Computed values

Q: What does r²SCAN give for Hg4ZnCd5S6Te4 (Cm)?
A: The density ρ is 6.179 g/cm^3, the mean nearest-neighbour distance is 2.565 Å, the unit cell dimension a is 35.42 Å, the length of lattice vector b is 4.321 Å, the unit-cell parameter c is 7.507 Å and the lattice parameter β (conventional cell) is 93.96 degrees.

Q: What does r²SCAN give for CrNiO₃ (R3̄)?
A: The density ρ is 5.617 g/cm^3, the mean nearest-neighbour distance is 1.877 Å, the unit cell dimension a is 4.888 Å, the unit-cell parameter c is 13.60 Å and the average nearest-neighbor distance at the 6-coordinate Cr site is 1.920 Å.

Q: What does r²SCAN give for Mg₃VRh₄ (P4/mmm)?
A: The density ρ is 7.71 g/cm^3.

Task: estimate the r²SCAN result for Ti2VWC4 (I-4m2).
Answer: density ρ 7.98 g/cm^3, energy relative to competing phases 63 meV per atom, cohesive energy (E_coh) 7.20 eV/atom and Fermi-level density of states 0.35 per eV per atom

Task: estimate the r²SCAN result for ErNiRu (Imma).
Answer: density ρ 11.34 g/cm^3, energy relative to competing phases 3 meV per atom and Fermi-level density of states 0.85 per eV per atom

Task: estimate the r²SCAN+rVV10 result for amorphous 20.4Al₂O₃–11.2Bi₂O₃–14.5GeO₂–53.9TeO₂ (mol%) (remark: a learned potential made the glass).
Answer: density ρ 5.331 g/cm^3, modulus of elasticity in tension 54.942 GPa, mean coordination of the cations 4.386, average nearest-neighbor bond length 1.965 Å and per-atom formation energy -1.810 eV/atom

Task: estimate the r²SCAN+rVV10 result for a-Sb₁₈Ge₁₇Te₆₅ (remark: a learned potential made the glass).
Answer: density ρ 5.691 g/cm^3, modulus of elasticity in tension 22.122 GPa, average CN 2.683, average nearest-neighbor bond length 2.806 Å and per-atom formation energy 0.036 eV/atom

Task: estimate the r²SCAN+rVV10 result for Cs₂Ag₂HgAs₂ (C2/m).
Answer: density ρ 5.11 g/cm^3, energy relative to competing phases 51 meV per atom and cohesive energy (E_coh) 2.44 eV/atom

Q: What does r²SCAN+rVV10 give for amorphous Si72Ca28 oxide (remark: a learned potential made the glass)?
A: The density ρ is 2.59 g/cm^3.

Q: What does r²SCAN give for Nd₄CuTe₃ (Pm3̄m)?
A: The density ρ is 6.84 g/cm^3, the energy relative to competing phases is 99 meV per atom and the Fermi-level density of states is 0.77 per eV per atom.

Q: What does r²SCAN give for Sc₂SeO (R3̄m)?
A: The density ρ is 5.006 g/cm^3, the mean nearest-neighbour distance is 2.395 Å and the average distance from O to its 6 nearest neighbors is 2.287 Å.

Q: What does r²SCAN give for LuVBiO (Pmma)?
A: The density ρ is 8.916 g/cm^3, the mean nearest-neighbour distance is 2.324 Å, the unit cell dimension a is 6.165 Å, the length of lattice vector b is 4.062 Å, the unit-cell parameter c is 6.707 Å and the average nearest-neighbor distance at the 7-coordinate Bi site is 3.043 Å.

Task: estimate the r²SCAN result for Y2PdO4 (Pbca).
Answer: density ρ 6.30 g/cm^3

Task: estimate the r²SCAN result for TbYO₂(OH)₂ (Pm) (remark: 4f levels left out).
Answer: density ρ 5.86 g/cm^3

Task: estimate the HSE06 result for Ag₂Al₂SSe₃ (C2).
Answer: density ρ 4.680 g/cm^3, mean nearest-neighbour distance 2.393 Å, unit cell dimension a 12.26 Å, length of lattice vector b 5.980 Å, unit-cell parameter c 5.907 Å and lattice parameter β (conventional cell) 118.0 degrees

Q: What does r²SCAN give for TaPt₁₂Sn₃ (P4/mmm)?
A: The density ρ is 18.46 g/cm^3, the energy relative to competing phases is 9 meV per atom, the cohesive energy (E_coh) is 5.82 eV/atom and the Fermi-level density of states is 0.20 per eV per atom.

Q: What does r²SCAN give for Cd₃SiO₅ (P4/nmm)?
A: The density ρ is 6.35 g/cm^3, the energy relative to competing phases is 1 meV per atom and the cohesive energy (E_coh) is 4.34 eV/atom.

Task: estimate the r²SCAN result for PdSb (I4/m) (spin-restricted).
Answer: density ρ 8.34 g/cm^3, cohesive energy (E_coh) 3.55 eV/atom and Fermi-level density of states 0.507 per eV per atom
As measured, PdSb (sudburyite, P63/mmc) has a density of 9.37 g/cm³ (directly measured).

Task: estimate the r²SCAN+rVV10 result for amorphous 56.2Ta₂O₅–34.3Nb₂O₅–9.5BaO (mol%) (remark: a learned potential made the glass).
Answer: density ρ 6.311 g/cm^3, modulus of elasticity in tension 85.047 GPa, mean coordination of the cations 5.853, average nearest-neighbor bond length 2.035 Å and per-atom formation energy -2.981 eV/atom

Task: estimate the r²SCAN result for Li₂PbO₃ (C2/c).
Answer: density ρ 6.97 g/cm^3, energy relative to competing phases -36 meV per atom and cohesive energy (E_coh) 4.00 eV/atom

Q: What does r²SCAN give for NbIrSi (F4̄3m)?
A: The density ρ is 10.03 g/cm^3, the energy relative to competing phases is 91 meV per atom and the cohesive energy (E_coh) is 6.92 eV/atom.

Task: estimate the r²SCAN+rVV10 result for Pd5InSe2 (I4/mmm).
Answer: density ρ 9.23 g/cm^3, energy relative to competing phases 22 meV per atom, cohesive energy (E_coh) 4.21 eV/atom and Fermi-level density of states 0.45 per eV per atom

Q: What does LDA give for Ru₂Si (Pnma)?
A: The density ρ is 10.09 g/cm^3, the energy relative to competing phases is 51 meV per atom and the Fermi-level density of states is 0.72 per eV per atom.
Experimentally, it has a density of 9.75 g/cm³ (orthorhombic).

Task: estimate the r²SCAN result for Rh₃AuZn₄ (Pmmm).
Answer: density ρ 11.54 g/cm^3, energy relative to competing phases 7 meV per atom, cohesive energy (E_coh) 3.61 eV/atom and Fermi-level density of states 0.29 per eV per atom